Calculations on Cd$_4$SeTe$_3$ (I$\bar{4}$2m, no. 121) with r2SCANh yield a unit cell volume of 537.0 Å³ and a number of formula units Z of 2. With DFT-PBEsol, we obtain for K3VO4 (I-42m) a volume of the conventional unit cell (16 atoms) of 318.6 Å³. With r2SCAN+rVV10, we obtain for C$_{14}$H$_{24}$Ag$_2$F$_4$O$_4$S$_4$ (P$\bar{1}$, no. 2) a cell volume of 519.5 Å³ and a number of formula units Z of 1. With MS2, we obtain for Mo$_2$S$_3$ (P2$_1$/m, no. 11) a unit cell volume of 165.0 Å³ and a number of atoms in the cell of 10. Calculations on Sb2Se8I (I422) with DFT-PBE yield a volume of the unit cell of 1337 Å³, a number of formula units Z of 4 and a volume per atom of 30.38 Å³. Calculations on Al4N2AsSb (Pmm2) with DFT-HSE06 yield a volume of the conventional unit cell of 132.0 Å³ and a number of formula units Z of 1. With DFT-PBEsol, we obtain for Pb$_2$S$_6$SnZn$_3$ (P3m1, no. 156) a unit cell volume (Z = 1) of 256.7 Å³. With DFT-PBE, we obtain for MoW (Cmmm, no. 65) a unit cell volume of 63.87 Å³ and a number of formula units Z of 2. With MACE-MPA-0 (machine-learned potential), we obtain for L12 TiZn$_3$ a unit cell volume (4 atoms) of 60.69 Å³. Calculations on hcp Ta (P6$_3$/mmc, no. 194) with PBEsol+SOC yield a cell volume of 36.21 Å³ and a number of atoms in the cell of 2. Calculations on In$_2$Sb$_4$SnZn (I$\bar{4}$, no. 82) with r2SCAN+rVV10 yield a cell volume (Z = 2) of 525.1 Å³. Calculations on La3Ga5SnO14 (P321) with DFT-HSE06 yield a unit-cell volume of 306.6 Å³, a number of atoms in the cell of 23 and a volume per atom of 13.33 Å³.